Compound & Case & Method & Remark & Change in the conduction-band Schottky barrier with dopant segregation (doped − undoped) [eV] \\
\hline
Se in place of Si at the interface of WSi2(110) on Si(111) & 1.95×10¹⁴ per cm² & r²SCAN & a lone dopant may differ; an idealized interface; this method failed its lab check & -0.05 \\
Ti in place of Ni at the interface of NiGe(010) on Ge(001) & 0.78×10¹⁴ per cm² & r²SCAN & the Fermi level reaches a band edge; an idealized interface; this method failed its lab check & -0.01 \\
La-for-Ti substitution at the C49-TiSi2(010)//Si(001) interface & 1.69×10¹⁴ per cm² & r²SCAN & a lone dopant may differ; an idealized interface; this method failed its lab check & -0.04 \\
zinc replacing gallium or indium at the interface of TiN(001) on In0.5Ga0.5As(001) & 0.72×10¹⁴ per cm² & r²SCAN & the Fermi level reaches a band edge; includes band bending; an idealized interface; this method failed its lab check on Si and Ge & 0.56 \\